Computed values

HISS+SOC gives MgCd3Hg2S6 (space group P3m1) a unit cell volume (12 atoms) of 296.0 Å³.

r²SCAN gives trigonal (NH4)6Sb4(SO4)3F12 (space group #143) a unit cell volume (183 atoms) of 1883 Å³.

GGA-PBE gives HfNiAu3 (space group Pnma) a unit cell volume of 335.8 Å³ and a number of formula units Z of 4.

r2SCAN+U gives maricite-type NaMnPO4 a unit cell volume of 319.8 Å³, a number of formula units Z of 4 and a volume per atom of 11.42 Å³.

HSE06+D3(BJ) gives BiS2 (space group C2/m) a unit cell volume (Z = 8) of 539.5 Å³ and a volume per atom of 22.48 Å³.

r²SCAN gives tetragonal ordered CuGa0.5Al0.5Se2 (space group #112) a unit cell volume of 347.0 Å³ and a number of atoms in the cell of 16.

LDA predicts that AlB2-type HfB2 (space group P6/mmm) has a unit cell volume of 28.62 Å³ and a number of atoms in the cell of 3.

r2SCAN+rVV10 predicts that monoclinic Ti3O5(OH)2 (space group #12) has a unit cell volume (Z = 4) of 547.7 Å³.

r²SCAN predicts that AgZn2InSe4 (space group I-42m) has a unit cell volume of 404.1 Å³ and a number of formula units Z of 2.

GGA-PBEsol gives cubic Rb4I3F (space group #221) a unit cell volume (Z = 1) of 356.3 Å³.

HSE predicts that Cs2Li2TiO4 (space group P-1) has a unit cell volume (18 atoms) of 311.0 Å³.

r²SCAN gives tetragonal TmMnC (space group #131) a unit cell volume (Z = 2) of 94.44 Å³.